compound; symmetry; case; functional; remark; ZPL position for electron capture by a center of charge 0 [eV]; d_FC (electron capture, initial charge state 0) [eV]; mean phonon energy ħω for electron capture at q = 0 [meV]; lower limit of the Huang-Rhys parameter for electron capture at q = 0; classical electron capture barrier for charge state 0 [eV]; free-to-bound emission peak (radiative electron capture, initial q = 0) [eV]
YAl3N4; #8; Mg incorporated on the Y sublattice (MgY); r2SCAN with HSE06 band edges; Its formation energy is below zero at every Fermi level, so either the crystal takes up this defect in bulk, or a competing phase that would limit it isn't listed; 2.51; 0.67; 67; 9.9; 1.27; 1.84